Simulation summary

[DFT-r2SCAN] Ge2MnRuSr (space group I-4m2): NN Mn–Ge separation = 2.48 Å, NN Ru–Ge separation = 2.48 Å, NN Sr–Ge separation = 3.26 Å
[DFT-r2SCAN] Cu4Pd3Ti2 (space group C2/m): plasma frequency = 3.49 eV, root-mean-square Fermi velocity = 4.29 ×10⁵ m/s, resistivity–mean free path product (ρλ) = 19.1 ×10⁻¹⁶ Ω m², plasma frequency along the direction where it is lowest = 2.98 eV, largest principal plasma frequency = 4.03 eV, resistivity × MFP along the best axis = 15.0 ×10⁻¹⁶ Ω m²
[DFT-r2SCAN] CaCrMg2N4 (space group Pmn21), T = 600 K: a-axis lattice thermal conductivity of a single 100 nm grain = 4.4 W/m-K, κL ∥ b (within one 100 nm grain) = 2.8 W/m-K, c-axis lattice thermal conductivity of a single 100 nm grain = 3.9 W/m-K
[DFT-r2SCAN] thortveitite-type copper pyroarsenate: B0 = 63 GPa
[HSE06 + SOC] calcium hafnate (space group R-3c), negative charge carriers (e⁻): thermopower S with 1e+18 carriers/cm³ at 300 K = -428 uV/K, thermopower S with 1e+19 carriers/cm³ at 300 K = -236 uV/K, thermopower S with 1e+20 carriers/cm³ at 300 K = -83 uV/K, thermopower S with 1e+21 carriers/cm³ at 300 K = -42 uV/K
[rVV10] BiS6SbSc2 (space group Cm), in the unit cell of Sc2BiSbSe6: CBM effective mass = 0.52 m_e
[DFT-r2SCAN] B2S6Sr3 (space group C2/c): mean Bader basin volume V_Bader of Sr = 18.8 Å3, mean Bader basin volume V_Bader of B = 4.5 Å3, mean Bader basin volume V_Bader of S = 32.1 Å3
[DFT-r2SCAN] Cu2SiZr (space group Cmcm) (remark: metallic, and in good metals electrons carry most of the heat): ratio of bulk modulus to shear modulus = 2.31, vl = 5.88 km s⁻¹, shear-wave speed cs = 3.08 km s⁻¹, average elastic wave velocity vm = 3.44 km s⁻¹, Debye temperature = 420 K, minimum lattice thermal conductivity = 1.1 W/m-K
[SevenNet-0 (machine-learned potential)] AlCoCu3 (space group I4mm) (remark: doubtful: it relaxed to a cell whose proportions differ from the given one's by over 8%; without LO-TO splitting): highest-frequency Γ mode without LO–TO splitting = 310 1/cm
[DFT-r2SCAN] B4Ta3 (space group Immm): S11 at 0 K = 1.97 1/TPa, S22 at 0 K = 2.38 1/TPa, S33 at 0 K = 1.94 1/TPa, S12 at 0 K = -0.60 1/TPa, S13 at 0 K = -0.30 1/TPa, S23 at 0 K = -0.59 1/TPa
[r2SCAN+rVV10] Ba2PbUS6 (space group C2/m): enthalpy of formation = -1.7 eV atom⁻¹
[DFT-r2SCAN] O4Rb5Sc (space group Pmmn): CBM effective mass = 0.53 m_e
[r2SCAN + SOC] Au4MnY (space group P4/mmm): yttrium orbital moment m_orb for S ∥ c = 0.000 Bohr magnetons
[r2SCAN+rVV10 shifted to the HSE06 gap] K2PbTe4U (space group P2/m): calculated onset energy in excess of the band gap Eg = 0.42 eV, direct optical absorption onset E_onset at 10 μm⁻¹ = 2.32 eV, optical absorption coefficient for vertical transitions at a wavelength of 589 nm = 1.1 per μm, ideal solar cell efficiency η (thickness L = 0.5 μm, direct absorption) = 18.0 %
[DFT-r2SCAN] Ag6In (space group R-3), (14-50) surface: E_surf = 0.9 J/m^2
[DFT-HSE06] NaTe3 (space group P-3c1): calculated direct band gap = 0.97 eV, calculated band gap with SOC = 0.91 eV, calculated minimum direct band gap with spin-orbit coupling = 0.93 eV
[DFT-r2SCAN] GaO3Sc (space group C2/c), interchange of one Ga atom and one Sc atom, charge: 0: close anti-site pair energy = 1.04 eV
[DFT-r2SCAN] Ti5RhSb2 (space group I4/mcm), 121Sb Mössbauer spectrum: isomer shift at Sb nuclei (InSb standard) = 2.12 mm/s, nuclear quadrupole coupling constant of antimony = -6.06 mm/s, electric field gradient Vzz at Sb = 13.8 ×10²¹ V/m², EFG asymmetry (Sb) = 0.77
[DFT-r2SCAN] Ra2EuSbO6 (space group Fm-3m): saturation magnetization = 0.44 T
[DFT-r2SCAN] CuMgNi2 (space group I4/mmm): NN Mg–Ni separation = 2.55 Å, NN Ni–Cu separation = 2.55 Å
[HISS] CuSb2U (space group P4/nmm): total magnetic moment per atom = 0.6 μB per atom
[DFT-r2SCAN] Mg4Rh3Pt (space group I4/mmm): plasma frequency = 6.24 eV, root-mean-square Fermi velocity = 7.53 ×10⁵ m/s, resistivity–mean free path product (ρλ) = 9.88 ×10⁻¹⁶ Ω m², plasma frequency along the direction where it is lowest = 6.11 eV, largest principal plasma frequency = 6.31 eV, resistivity × MFP along the best axis = 9.58 ×10⁻¹⁶ Ω m²
[r2SCAN + SOC] orthorhombic silver tantalate, holes: thermopower S with 1e+18 carriers/cm³ at 900 K = 880 uV/K, thermopower S with 1e+19 carriers/cm³ at 900 K = 681 uV/K, thermopower S with 1e+20 carriers/cm³ at 900 K = 483 uV/K, thermopower S with 1e+21 carriers/cm³ at 900 K = 288 uV/K
[DFT (LDA)] AuIn4Ni2 (space group R-3m), (10-11) surface plane, 7.2 Å thick: N(E) within ~0.2 eV of EF = 0.588 states/eV per atom
[DFT-r2SCAN] Ag4La3Mg7 (space group C2/m): C46 = 0.0 GPa
[DFT-PBEsol] AlScTiZr (space group P4/nmm), (1 0 0) surface plane, 8.3 Å thick: work function = 3.6 eV
[r2SCAN+U+rVV10] ordered CuI0.5Cl1.5 (space group Pm): electric field gradient Vzz at I = -53.1 ×10²¹ V/m², EFG asymmetry (I) = 0.44, I NQCC (absolute value) = 883 MHz, highest ν_NQR(I) = 256 MHz
[r2SCAN+rVV10] ordered CoSe0.5S1.5 (space group P-3m1): electronic density of states at the Fermi level N(EF) = 0.72 per eV per atom
[DFT-r2SCAN] Al3GaN3P (space group Amm2), at p = 3 GPa (remark: without LO-TO splitting): highest-frequency Γ mode without LO–TO splitting = 623 1/cm
[r2SCAN+rVV10 with HSE06 band edges] rhombohedral KPrS2(10-14)/cubic InP(110) interface (remark: 4f levels left out): valence band lineup (KPrS2 measured from InP) = -1.11 eV, conduction band lineup (KPrS2 measured from InP) = 0.58 eV
[r2SCAN+rVV10] AsFRa (space group Cmcm): DOS at EF with SOC = 0.17 per eV per atom
[DFT-r2SCAN] manganese diboride (space group Pmmn): absorptive part of the interband relative permittivity at 3 eV = 18, absorptive part of the interband relative permittivity at 5 eV = 14